Q: What does r2SCAN+rVV10 give for MoZrO5 (P-1)?
A: The volume of the unit cell (Z = 2) is 169.1 Å³ and the volume per atom is 12.08 Å³.

Task: estimate the r2SCAN+rVV10 result for Ge2S4F (C2221).
Answer: unit cell volume (Z = 16) 2477 Å³

Task: estimate the r2SCAN+U result for SrCuTe2O6 (C2/c).
Answer: unit cell volume (Z = 4) 662.8 Å³

Task: estimate the LDA result for Ag2ZnSiS4 (Fmm2).
Answer: volume of the unit cell (Z = 4) 624.5 Å³

Q: What does PBEsol give for Al8CuRhW2 (P312)?
A: The unit cell volume is 175.5 Å³, the number of atoms in the cell is 12 and the volume per atom is 14.62 Å³.

Q: What does PBEsol give for ordered Sn0.5Ge1.5Pb3 (Imm2)?
A: The cell volume (20 atoms) is 692.7 Å³.

Q: What does r2SCAN give for Y2CaBa2C3 (P21/m)?
A: The volume of the conventional unit cell (Z = 20) is 4931 Å³.

Task: estimate the rev-vdW-DF2 result for Pt3NiS8 (R-3m).
Answer: unit cell volume (hexagonal axes) 691.8 Å³, number of formula units Z 3 and volume per atom 19.22 Å³